Computed values

rVV10 run on CuSO4 [P21/m], sheet, 3 layers (remark: not the ground state) finished: energy of cleavage = 0.31 J m-2
r2SCAN+D3(BJ) run on SnZnS₂ [#8], two-dimensional crystal, 2L finished: energy of cleavage = 0.44 J m-2
rVV10 run on VPtSe₃Te [#6], two-dimensional crystal, layer count 1 finished: energy of cleavage = 0.48 J m-2
r2SCAN+rVV10 run on Sb₂S₃ [#11], two-dimensional crystal, 3L finished: energy of cleavage = 0.39 J m-2
r2SCAN+rVV10 run on ScInS3 [P21/m], sheet, 1 layer finished: energy of cleavage = 0.28 J m-2
r2SCAN+D3(BJ) run on Pd₃V₂S₈ [#164], two-dimensional crystal, 3L finished: energy of cleavage = 0.49 J m-2
LDA run on GeS [#156], two-dimensional crystal, 2L finished: energy of cleavage = 0.27 J m-2
MACE-MPA-0+D3(BJ) (machine-learned potential) run on InGeTe₃ [#148], two-dimensional crystal, layer count 1 finished: energy of cleavage = 0.43 J m-2
rVV10 run on InGa₃Se₄ [#10], two-dimensional crystal, layer count 1 finished: energy of cleavage = 0.31 J m-2
PET-MAD-S 1.6+D3(BJ) (machine-learned potential) run on HgPF₆Br [#1], two-dimensional crystal, layer count 1 finished: energy of cleavage = 0.37 J m-2
SevenNet-l3i5+D3(BJ) (machine-learned potential) run on Li₂PdBr₆ [#162], two-dimensional crystal, 2L finished: energy of cleavage = 0.23 J m-2
r2SCAN+D3(BJ) run on MgMoO₄ [#15], two-dimensional crystal, layer count 1 finished: energy of cleavage = 0.42 J m-2
r2SCAN+D3(BJ)-ATM run on PdSnSe₃ [#11], two-dimensional crystal, 2L finished: energy of cleavage = 0.31 J m-2
r2SCAN+D3(BJ) run on HfTiVSe₆ [#8], two-dimensional crystal, layer count 1 finished: energy of cleavage = 0.40 J m-2
r2SCAN+D3(BJ) run on CuV2F12 [P-1], sheet, 1 layer finished: energy of cleavage = 0.21 J m-2
MACE-MPA-0+D3(BJ) (machine-learned potential) run on WMoS₃Se [#8], two-dimensional crystal, 2L finished: energy of cleavage = 0.51 J m-2